{"compound": "Os2NaK3O8", "space_group": "P-3m1", "method": "r2SCAN", "cell volume V [Å³]": 234.5, "number of formula units Z": 1}
{"compound": "ScTh2", "space_group": "Immm", "method": "r2SCAN", "cell volume V [Å³]": 178.0, "number of formula units Z": 2}
{"compound": "TaOs2Al", "space_group": "Fm-3m", "method": "PET-OMAD-S (machine-learned potential)", "cell volume V [Å³]": 234.3, "number of atoms in the cell": 16}
{"compound": "MoNbGe2", "space_group": "Imm2", "method": "r²SCAN+SOC", "cell volume V (8 atoms) [Å³]": 135.9, "volume per atom [Å³]": 16.99}
{"compound": "LiF", "space_group": "P6_3/mmc", "method": "PBEsol", "cell volume V (4 atoms) [Å³]": 37.80, "volume per atom [Å³]": 9.450}
{"compound": "Ag2Te2S", "space_group": "C2/m", "method": "N12", "cell volume V [Å³]": 534.1, "number of formula units Z": 4}
{"compound": "tetragonal TiBaO3", "method": "PET-OMAD-S (machine-learned potential)", "cell volume V (5 atoms) [Å³]": 63.68}
{"compound": "InCoO4", "space_group": "P2_1/c", "method": "HSE06", "cell volume V [Å³]": 123.0, "number of atoms in the cell": 12}
{"compound": "osbornite (TiN)", "method": "LDA", "cell volume V (Z = 4) [Å³]": 73.16}
{"compound": "VZr3CN", "space_group": "Imm2", "method": "PBEsol", "cell volume V (Z = 2) [Å³]": 180.5}
{"compound": "chalcopyrite InLiTe2", "method": "HISS", "cell volume V (Z = 4) [Å³]": 524.5, "volume per atom [Å³]": 32.78}
{"compound": "Sr2CuAgAl4Si2", "space_group": "C2", "method": "PET-OMat-S (machine-learned potential)", "cell volume V (20 atoms) [Å³]": 405.2}
{"compound": "Al4CdP4S", "space_group": "R3m", "method": "PBEsol", "cell volume V (hexagonal axes) [Å³]": 633.7, "number of atoms in the cell": 30}
{"compound": "KCrSnS4", "space_group": "P21/m", "method": "r²SCAN+rVV10", "cell volume V (Z = 2) [Å³]": 338.7}
{"compound": "MnSn2", "space_group": "P4/mmm", "method": "HSE06", "remark": "not the ground state", "cell volume V (3 atoms) [Å³]": 75.56}
{"compound": "Al3MnLi3O7", "space_group": "R3m", "method": "HSE06", "cell volume V (hexagonal axes, 42 atoms) [Å³]": 358.3}